First-principles data

r2SCAN+U shifted to the HSE06 gap gives CoLa₂O₅ (P1) a static refractive index n(0) of 2.36, a high-frequency dielectric constant ε∞ of 5.57, an index of refraction n for 589 nm light of 2.51, a birefringence in the long-wavelength limit of 0.362, a birefringence at 589 nm of 0.204 and an E_onset (direct absorption, α = 1/μm) of 1.73 eV.
r2SCAN+U shifted to the HSE06 gap predicts that FeK₃As₂O₆ (P-3m1) has a static refractive index n(0) of 1.95, a high-frequency dielectric constant ε∞ of 3.82, an index of refraction n for 589 nm light of 2.07, a birefringence in the long-wavelength limit of 0.128, a birefringence at 589 nm of 0.165 and an E_onset (direct absorption, α = 1/μm) of 2.82 eV.
r2SCAN+rVV10 shifted to the HSE06 gap gives MgGaBi (F-43m) (remark: The value of refractive_index_at_long_wavelengths lies beyond what a crystal can have, so it's doubtful) a static refractive index n(0) of 9.23, a high-frequency dielectric constant ε∞ of 85.2, an index of refraction n for 589 nm light of 1.45, an E_onset (direct absorption, α = 1/μm) of 0.55 eV, a calculated optical absorption onset relative to Eg of 0.14 eV and an E_onset (direct absorption, α = 10/μm) of 0.80 eV.
r2SCAN+rVV10 shifted to the HSE06 gap predicts that ScSr₂O₃Br (P4/nmm) has a static refractive index n(0) of 1.90, a high-frequency dielectric constant ε∞ of 3.60, an index of refraction n for 589 nm light of 1.93, a birefringence in the long-wavelength limit of 0.022, a birefringence at 589 nm of 0.024 and a reciprocal dispersive power of 40.